Cs2HfCl5I (space group #107)
functional: r²SCAN
volume of the conventional unit cell (Z = 2): 626.6 Å³

Ga3AlAs4 (space group Cm)
functional: GGA-PBEsol
unit cell volume (16 atoms): 363.2 Å³
volume per atom: 22.70 Å³

Mg2YSi2 (space group #123)
functional: r2SCAN-L
unit-cell volume (5 atoms): 99.03 Å³

AlGaPSb (space group Pmc21)
functional: LDA
volume of the unit cell (8 atoms): 189.3 Å³
volume per atom: 23.67 Å³

Ra2BaWO6 (space group I4/m)
functional: r²SCAN
unit cell volume: 349.8 Å³
number of formula units Z: 2
volume per atom: 17.49 Å³

post-perovskite CaRuO3
functional: GGA-PBEsol
cell volume (20 atoms): 218.0 Å³

NbVW (space group #164)
functional: SevenNet-0 (machine-learned potential)
unit cell volume (Z = 2): 95.89 Å³
volume per atom: 15.98 Å³

NiCu3 (space group #221)
functional: r²SCAN
unit cell volume (Z = 1): 44.52 Å³
volume per atom: 11.13 Å³

LiZrRhIn (space group #216)
functional: r²SCAN
unit cell volume (Z = 4): 272.2 Å³

TaS3 (space group #63)
functional: r2SCAN+D3(BJ)
cell volume: 291.0 Å³
number of atoms in the cell: 16

Ca2BiNbO6 (space group #38)
functional: SevenNet-0 (machine-learned potential)
volume of the conventional unit cell (20 atoms): 442.4 Å³
volume per atom: 22.12 Å³

Li2NbNi5Sb2 (space group #139)
functional: r²SCAN
cell volume V (20 atoms): 297.4 Å³
volume per atom: 14.87 Å³

ZnSiN2 (space group #156)
functional: GGA-PBEsol
volume of the conventional unit cell (Z = 1): 41.80 Å³

Cr2Hf2C3 (space group #160)
functional: SG4
conventional cell volume (hexagonal axes, 21 atoms): 235.0 Å³
volume per atom: 11.19 Å³

LaScIr2Ga2 (space group #164)
functional: r²SCAN
unit cell volume: 117.4 Å³
number of atoms in the cell: 6
volume per atom: 19.57 Å³

K3SbTe4 (space group #217)
functional: r2SCAN+rVV10
conventional cell volume (Z = 2): 600.5 Å³
volume per atom: 37.53 Å³